Q: What does r2SCAN meta-GGA give for CaSc2Ga9 in P4/mmm?
A: The mean Bader basin volume (Ca) is 12.4 Å³, the mean Bader basin volume (Sc) is 11.4 Å³ and the mean Bader basin volume (Ga) is 19.8 Å³.

Q: What does r2SCAN meta-GGA give for the (110) surface of CaScSe2 in P4/mmm (11.2 Å film)?
A: The theoretical band gap is 0.00 eV.

Task: estimate the r²SCAN+U result for AgNi2O4 in R-3m, No. 166.
Answer: states at the Fermi level 0.42 per eV per atom

Task: estimate the r²SCAN+rVV10 result for a-Si0.78P0.12La0.1Ox (remark: a learned potential made the glass; this method failed its lab check; its conductivities tend to be low).
Answer: Allen-Feldman thermal conductivity (100 K) 0.381 W/(m K), Allen-Feldman thermal conductivity (150 K) 0.520 W/(m K), Allen-Feldman thermal conductivity (200 K) 0.619 W/(m K), Allen-Feldman thermal conductivity (250 K) 0.691 W/(m K), Allen-Feldman thermal conductivity (400 K) 0.825 W/(m K) and Allen-Feldman thermal conductivity (500 K) 0.875 W/(m K)

Task: estimate the r²SCAN+rVV10 result for Tl2SnSeS in P21/m, No. 11.
Answer: hole mass (at 6° from the normal to the ab plane) 0.14 m_e, hole mass (along b) 0.20 m_e and hole mass (at 6° from a) 0.65 m_e

Q: What does r²SCAN shifted to the HSE06 gap give for K3AmF7 in Cm?
A: The refractive index at long wavelengths is 1.44, the electronic permittivity is 2.07, the refractive index at 589 nm is 1.45, the birefringence at long wavelengths is 0.029, the birefringence at 589 nm is 0.031 and the Abbe number is 58.

Task: estimate the r²SCAN+rVV10 result for stannite-type Cu2MnGeTe4.
Answer: net moment 0.00 μB per atom

Q: What does r²SCAN+U give for Ca2CeMoO6 in P21/c, No. 14?
A: The electrons per atom (filled shells, Ce 5d) is 1.5, the band centre from the valence band top (filled shells, Ce 5d) is -4.33 eV, the electrons per atom (filled shells, Ce 4f) is 0.9, the band centre from the valence band top (filled shells, Ce 4f) is -2.66 eV, the electrons per atom (filled shells, Mo 4d) is 3.7 and the band centre from the valence band top (filled shells, Mo 4d) is -3.94 eV.

Q: What does r2SCAN meta-GGA give for Sr2HfIrO6 in Fm-3m, No. 225?
A: The electrons per atom (filled shells, Hf 5d) is 1.9, the band centre from the Fermi level (filled shells, Hf 5d) is -4.99 eV, the electrons per atom (filled shells, Ir 5d) is 6.7, the band centre from the Fermi level (filled shells, Ir 5d) is -3.77 eV, the electrons per atom (filled shells, O 2p) is 5.1 and the band centre from the Fermi level (filled shells, O 2p) is -4.22 eV.

Task: estimate the r²SCAN+rVV10 result for CaB2Se6 in Cmce.
Answer: bulk modulus 28 GPa

Q: What does r2SCAN meta-GGA give for YAg4Zn in C2/m, No. 12?
A: The states at the Fermi level per eV per atom of its element (Y 4d) is 0.92, the states at the Fermi level per eV per atom of its element (Ag 4d) is 0.037 and the states at the Fermi level per eV per atom of its element (Zn 3d) is 0.006.

Task: estimate the HSE06 hybrid DFT result for TlTiF4 in C2/c, No. 15.
Answer: theoretical least direct gap 3.24 eV and theoretical band gap with spin-orbit coupling 3.04 eV

Task: estimate the r²SCAN with HSE06 band edges result for F replacing O in alpha-quartz-type BAsO4 (Wyck. 6c, x/a = 0.08, y/b = 0.69, z/c = 0.78).
Answer: transition level above valence band (+1/-1) 3.88 eV and transition level below conduction band (+1/-1) 2.68 eV

Task: estimate the r²SCAN+U result for CeZnB5O10 in P21/c, No. 14.
Answer: electron density of states mass 17 m_e, effective density of conduction states at 300 K 1.8e+21 per cm³, distance to the next conduction band of its spin 0.00 eV, distance to the conduction bottom of the other spin 0.85 eV, hole density of states mass 24 m_e and effective density of valence states at 300 K 2.9e+21 per cm³

Q: What does r²SCAN+rVV10 give for Rb3Pb2SnCl9 in P-3m1?
A: The hole mass (in the ab plane) is 0.18 m_e and the hole mass (along c) is 0.20 m_e.

Q: What does r²SCAN+SOC give for ZnP in Pbca, No. 61?
A: The valence spin splitting is 0.00 meV, the valence spin splitting coefficient α is 0.00 eV Å, the conduction spin splitting is 0.00 meV and the conduction spin splitting coefficient α is 0.00 eV Å.

Task: estimate the r²SCAN+D4 result for HfMo6S14Cl12 in R-3m.
Answer: density 3.32 g/cm³

Task: estimate the r2SCAN meta-GGA result for Mg4Pt2GaSi in P-6m2, No. 187.
Answer: reflectance (450 nm) 46 %, reflectance (550 nm) 51 %, reflectance (633 nm) 52 % and reflectance (650 nm) 51 %

Q: What does r²SCAN+rVV10 give for C2/c BiO2(100) on Pmc21 AlInN2(100) [wurtzite (11-20)]?
A: The work of separation is 1.34 J/m², the shortest distance across is 1.83 Å and the interface dipole is -1.47 eV.

Task: estimate the r²SCAN+rVV10 result for Dy4MgAl2ZrO12 in P-1, No. 2.
Answer: energy of formation -3.70 eV per atom

Q: What does PBEsol+DMFT give for half-Heusler LuNiSb in F-43m?
A: The largest lasting moment of a d shell in the paramagnet is 0.025 μB and the largest instantaneous moment of a d shell is 0.947 μB.

Task: estimate the DFT (PBEsol) result for La6Ni4N6Sb3P in Amm2, No. 38.
Answer: density of states within about 0.4 eV of the Fermi level 0.319 states/eV per atom and energy of mixing from La3Ni2N3P2 and La3Ni2N3Sb2 in the I4/mmm structure 4.193 meV/atom

Q: What does r²SCAN0 give for AgHg2AlTe4 in I-42m (at 1.5 GPa)?
A: The theoretical smallest direct gap is 1.903 eV.

Task: estimate the r²SCAN+rVV10 result for MgZnSe2 in Cm, No. 8.
Answer: distance to the next valence band 0.00 eV